r²SCAN gives Sr2MnN3 (space group Cmce) an isochoric heat capacity C_V at T = 50 K of 24.6 J/(mol K), an isochoric heat capacity C_V at T = 100 K of 60.6 J/(mol K), an isochoric heat capacity C_V at T = 200 K of 100.2 J/(mol K), an isochoric heat capacity C_V at T = 298 K of 119.4 J/(mol K), an isochoric heat capacity C_V at T = 600 K of 139.8 J/(mol K) and an isochoric heat capacity C_V at T = 1000 K of 145.8 J/(mol K).
r²SCAN gives YAu2Si2 (space group I4/mmm) an isochoric heat capacity C_V at T = 50 K of 49.5 J/(mol K), an isochoric heat capacity C_V at T = 100 K of 80.5 J/(mol K), an isochoric heat capacity C_V at T = 200 K of 107.0 J/(mol K), an isochoric heat capacity C_V at T = 298 K of 115.5 J/(mol K), an isochoric heat capacity C_V at T = 600 K of 122.5 J/(mol K) and an isochoric heat capacity C_V at T = 1000 K of 124.0 J/(mol K).